{"compound": "Fe2Mn7Zr3", "space_group": "R-3m", "method": "DFT-r2SCAN", "average net Bader charge per Zr atom [e]": 1.31, "average net Bader charge per Mn atom [e]": -0.38, "average net Bader charge per Fe atom [e]": -0.64}
{"compound": "monoclinic aluminium niobate", "system": "under biaxial strain of +2% in the (001) plane", "method": "DFT-r2SCAN", "lowest zone-center optical phonon frequency (negative if imaginary) [1/cm]": 109.7, "average electronic part of the relative permittivity": 3.920, "zero-frequency electronic refractive index (directional average)": 1.980}